Computed values

r²SCAN+rVV10 with HSE06 band edges predicts that V2MoO8(010) on top of t-ZrO2(100) has a valence band offset ΔEv (positive if lower in the substrate) of 0.211 eV and a conduction band offset ΔEc (positive if lower in the substrate) of -3.53 eV.
r²SCAN+rVV10 with dielectric-dependent hybrid r²SCAN band edges gives zinc tin phosphide (110) on top of aluminum arsenide (110) (remark: not checked against measurements) a valence band offset ΔEv (positive if lower in the substrate) of 0.31 eV and a conduction band offset ΔEc (positive if lower in the substrate) of -0.14 eV.
r²SCAN+rVV10 with HSE06 band edges predicts that rhombohedral indium monoselenide (0001) on top of K2MgH4(001) has a valence band offset ΔEv (positive if lower in the substrate) of -0.930 eV and a conduction band offset ΔEc (positive if lower in the substrate) of -4.41 eV.
r²SCAN+rVV10 with HSE06 band edges predicts that I-42d CuGaS2(110) on Fd-3m La2Hf2O7(110) has a valence band offset ΔEv (positive if lower in the substrate) of 2.18 eV and a conduction band offset ΔEc (positive if lower in the substrate) of -1.54 eV.
r²SCAN+rVV10 with HSE06 band edges predicts that trigonal silicon nitride (10-10) on top of Ba3P14(10-1) has a valence band offset ΔEv (positive if lower in the substrate) of 0.04 eV and a conduction band offset ΔEc (positive if lower in the substrate) of 3.75 eV.
r²SCAN+rVV10 with HSE06 band edges predicts that silicon diselenide (010) on top of chromium sulfide bromide (001) has a valence band offset ΔEv (positive if lower in the substrate) of 0.68 eV and a conduction band offset ΔEc (positive if lower in the substrate) of 1.60 eV.
r²SCAN+rVV10 with HSE06 band edges predicts that InGaAs2(100) [zincblende (110)] on top of calcium chloride (110) has a valence band offset ΔEv (positive if lower in the substrate) of 3.41 eV and a conduction band offset ΔEc (positive if lower in the substrate) of -3.08 eV.
r²SCAN+rVV10 with HSE06 band edges predicts that cubic gallium nitride (100) on top of copper indium oxide (01-12) has a valence band offset ΔEv (positive if lower in the substrate) of 0.06 eV and a conduction band offset ΔEc (positive if lower in the substrate) of 1.38 eV.